Calculated properties

[SevenNet-0 (machine-learned potential)] Bi2O2Se in I4/mmm: unit cell volume = 190.8 Å³, number of formula units Z = 2, volume per atom = 19.08 Å³
[GGA-PBEsol] Li8Pb3 in C2/m: unit cell volume (22 atoms) = 406.4 Å³
[rVV10] Ca2PdCuP2 in P-6m2: unit cell volume (6 atoms) = 118.3 Å³
[PET-OMat-S (machine-learned potential)] N1 Ta8 in P42/mnm, no. 136: unit cell volume (18 atoms) = 303.1 Å³